r²SCAN+rVV10 gives a Hf2Mn(110) slab in I4/mcm, tetragonal a surface energy of 2.17 J/m2.
r²SCAN predicts that InNOZn in Pmc21, orthorhombic (at a temperature of 300 K) has a median free path (heat carriers) of 120 nm, a median speed (heat carriers) of 2.5 km/s and a median lifetime (heat carriers) of 35 ps.
r²SCAN+rVV10 gives La3S2Sb in Immm, orthorhombic a states at the Fermi level of 0.47 per eV per atom.
r²SCAN with HSE06 band edges predicts that Li_{Ge} in CaGeLi2O4 in I-42m, tetragonal has a unpaired electrons (charge +3) of 0.00, a unpaired electrons (charge +2) of 1, a unpaired electrons (charge 0) of 1, a unpaired electrons (charge -1) of 0.00, a unpaired electrons (charge -2) of 1 and a unpaired electrons (charge -3) of 0.00.